## orthorhombic GeMg$_{4}$Mn$_{4}$SiSn$_{2}$ (space group Imm2)
PBEsol results
remark: another spin order may be lower
magnetic moment: 8.32 μB per formula unit

## monoclinic CaHK$_{3}$O$_{8}$P$_{2}$ (space group Cm)
HSE06+D3 results
magnetic moment: 0.00 μB/formula unit

## trigonal samarium zirconium nitride (Sm$_{2}$ZrN$_{3}$) (space group P-3m1)
PBE results
remark: 4f moments left out
net magnetic moment: 0.00 μB/formula unit

## monoclinic cesium rubidium oxide (CsRbO) (space group P2$_{1}$/c)
r2SCAN+rVV10 results
magnetic moment: 0.00 μB per formula unit

## LiMn2O4 (space group R-3m)
r2SCAN+U results
magnetic moment per formula unit: 2.01 μB

## monoclinic LiO$_{6}$Si$_{2}$Ti (space group C2/c)
r2SCAN+D3(BJ) results
magnetic moment per formula unit: 1.0 μB

## triclinic indium aluminum telluride (InAl$_{3}$Te$_{6}$) (space group P1)
r²SCAN results
net magnetic moment: 0.00 μB per formula unit

## hexagonal nickel chromium antimonide (NiCrSb$_{2}$) (space group P6$_{3}$/mmc)
SCAN results
remark: not the ground state
magnetic moment: 3.86 μB per formula unit

## monoclinic Ca$_{16}$IrO$_{32}$Si$_{7}$ (space group Cm)
r²SCAN results
magnetic moment: 3.00 μB per formula unit

## inverse spinel Al$_{2}$NiO$_{4}$ (space group Imma)
r2SCAN+U results
total spin moment: 0.00 μB per formula unit

## LaGdBi (space group I4/mmm)
r²SCAN results
total spin moment: 9.0 μB/formula unit

## cubic intermetallic TaNbWMn (space group F-43m)
r²SCAN results
magnetic moment: 0.69 μB per formula unit

## hexagonal barium lutetium titanium oxide (Ba$_{6}$Lu$_{2}$Ti$_{4}$O$_{17}$) (space group P6$_{3}$/mmc)
r2SCAN+U results
magnetic moment: 0.00 μB per formula unit

## rhombohedral magnesium lanthanum chromium oxide (MgLa$_{2}$CrO$_{6}$) (space group R-3)
SCAN results
remark: another spin order may be lower
magnetic moment: 2.0 μB/formula unit

## orthorhombic Nb3CuB3 (space group Cmcm, orthorhombic)
r²SCAN results
net moment per formula unit: 0.00 μB

## monoclinic iron tantalum sulfide (FeTa$_{2}$S$_{6}$) (space group Cm)
r²SCAN results
net moment m per formula unit: 0.00 μ_B

## Li2MgSiSe4 (space group Pmn21)
r2SCAN+rVV10 results
total magnetic moment: 0.00 μB per formula unit

## trigonal zirconium oxide (ZrO$_{2}$) (space group P3)
r²SCAN results
net magnetic moment: 0.00 μB per formula unit

## orthorhombic As$_{2}$Cd$_{3}$HgIn$_{2}$S$_{4}$ (space group Pmn2$_{1}$)
HSE06 results
magnetic moment: 0.00 μB/formula unit

## orthorhombic barium nickel fluoride (BaNiF$_{4}$) (space group Cmc2$_{1}$)
revPBE+D3 results
remark: in its own antiferromagnetic order
net magnetic moment: 0.00 μB/formula unit

## tetragonal barium titanium ruthenium oxide (Ba$_{2}$TiRuO$_{6}$) (space group P4/mmm)
r²SCAN results
remark: doubtful; another spin order may be lower
total magnetic moment: 2.03 μB per formula unit

## Mn2O3 (space group Pbca)
PBEsol results
net moment per formula unit: 0.38 μB

## tetragonal rubidium chromium hydride (Rb$_{2}$CrH$_{5}$) (space group P4/mmm)
optPBE-vdW results
remark: not the ground state
magnetic moment per formula unit: 3.00 μB

## trigonal CHfN$_{3}$Nb$_{2}$Sc (space group P3m1)
r²SCAN results
magnetic moment per formula unit: 0.00 μB